compound & space group & case & method & energy relative to the unstrained cell [meV/atom] & mean in-plane stress, positive in tension [GPa] \\
\hline
Ag5BiO5 & C2/m & -0.8% biaxial strain parallel to (001) & MACE-MPA-0 (machine-learned potential) & 0.630 & -0.787 \\
wurtzstannite Cu2ZnSnS4 & - & +1.2% biaxial strain parallel to (010) & PBEsol & 2.156 & 1.582 \\